Simulation summary

## orthorhombic Y2CoIrAl4 (Amm2)
r2SCAN results
states at Fermi level with spin-orbit coupling: 0.63 per eV per atom
cohesive energy with spin-orbit coupling: 4.90 eV/atom

## K3NpSn2Te6 (C2/m)
r²SCAN+rVV10 results
states at Fermi level with spin-orbit coupling: 0.37 per eV per atom

## tetragonal V8Pt (I4/mmm)
r2SCAN results
states at Fermi level with spin-orbit coupling: 0.99 per eV per atom
cohesive energy with spin-orbit coupling: 4.92 eV/atom

## tetragonal ScTa4Mn5 (P4/mmm)
r2SCAN results
states at Fermi level with spin-orbit coupling: 0.54 per eV per atom
cohesive energy with spin-orbit coupling: 5.08 eV/atom

## La3Au7Ga4 (C2/m)
r2SCAN results
states at Fermi level with spin-orbit coupling: 0.55 per eV per atom

## orthorhombic La3Ir2Zn (Pnma)
r2SCAN results
states at Fermi level with spin-orbit coupling: 0.80 per eV per atom
cohesive energy with spin-orbit coupling: 4.95 eV/atom

## Hg2TlBr (Cmcm)
r²SCAN+rVV10 results
states at Fermi level with spin-orbit coupling: 0.11 per eV per atom

## hexagonal Ba6AlSb2 (P-62m)
r²SCAN+rVV10 results
states at Fermi level with spin-orbit coupling: 0.57 per eV per atom

## monoclinic Ca8Au2Sn (C2/m)
r2SCAN results
states at Fermi level with spin-orbit coupling: 0.50 per eV per atom

## rhombohedral CaLa2Ir (R-3m)
r2SCAN results
states at Fermi level with spin-orbit coupling: 0.94 per eV per atom
cohesive energy with spin-orbit coupling: 4.50 eV/atom

## tetragonal Sr2ScAu4Ga3 (P-4m2)
r2SCAN results
states at Fermi level with spin-orbit coupling: 0.46 per eV per atom

## tetragonal Pt6SnTe2 (I4mm)
r2SCAN results
states at Fermi level with spin-orbit coupling: 0.36 per eV per atom

## hexagonal Tl5Sn3Cl12 (P-62m)
r²SCAN+rVV10 results
states at Fermi level with spin-orbit coupling: 0.38 per eV per atom

## tetragonal Ba2Pt4ZnGe3 (P-4m2)
r2SCAN results
states at Fermi level with spin-orbit coupling: 0.52 per eV per atom

## tetragonal YBi2Cu2O4S2 (I4/mmm)
r²SCAN+rVV10 results
states at Fermi level with spin-orbit coupling: 0.26 per eV per atom

## tetragonal MnPd5Sb (P4/mmm)
r2SCAN results
states at Fermi level with spin-orbit coupling: 0.27 per eV per atom

## tetragonal Pd3Pt (I4/mmm)
r2SCAN results
states at Fermi level with spin-orbit coupling: 1.39 per eV per atom

## rhombohedral Hf2SnN (R3m)
r2SCAN results
states at Fermi level with spin-orbit coupling: 0.33 per eV per atom

## Au3Sb (Cmcm)
r2SCAN results
states at Fermi level with spin-orbit coupling: 0.30 per eV per atom

## tetragonal Nb4MoSb4 (I4/m)
r2SCAN results
states at Fermi level with spin-orbit coupling: 0.42 per eV per atom

## orthorhombic La3BiTe2 (Immm)
r²SCAN+rVV10 results
states at Fermi level with spin-orbit coupling: 0.56 per eV per atom

## trigonal Ba3GaSn2O9 (P-3m1)
r2SCAN results
states at Fermi level with spin-orbit coupling: 0.42 per eV per atom

## monoclinic CsCuPaTe4 (P21/m)
r²SCAN+rVV10 results
states at Fermi level with spin-orbit coupling: 0.25 per eV per atom

## orthorhombic Sc3IrGa2AlGe2 (Amm2)
r2SCAN results
states at Fermi level with spin-orbit coupling: 0.26 per eV per atom

## orthorhombic Ba2GaTeSe5 (Cmc21)
r²SCAN+rVV10 results
states at Fermi level with spin-orbit coupling: 0.07 per eV per atom

## Ti2PtCu (P21/m)
r2SCAN results
states at Fermi level with spin-orbit coupling: 0.53 per eV per atom
cohesive energy with spin-orbit coupling: 5.16 eV/atom

## triclinic MnNi6Ir2 (P-1)
r2SCAN results
states at Fermi level with spin-orbit coupling: 1.00 per eV per atom
cohesive energy with spin-orbit coupling: 4.89 eV/atom

## orthorhombic La4Pt3Au (Pmm2)
r2SCAN results
states at Fermi level with spin-orbit coupling: 0.75 per eV per atom

## tetragonal Ir2TiIn (I4/mmm)
r2SCAN results
states at Fermi level with spin-orbit coupling: 0.28 per eV per atom

## NaCdBi (P63mc)
r²SCAN+rVV10 results
states at Fermi level with spin-orbit coupling: 0.03 per eV per atom

## orthorhombic Hf2TaRh5 (Pbam)
r2SCAN results
states at Fermi level with spin-orbit coupling: 0.32 per eV per atom
cohesive energy with spin-orbit coupling: 6.59 eV/atom

## orthorhombic ZrTaIr2 (Pmma)
r2SCAN results
states at Fermi level with spin-orbit coupling: 0.62 per eV per atom
cohesive energy with spin-orbit coupling: 7.21 eV/atom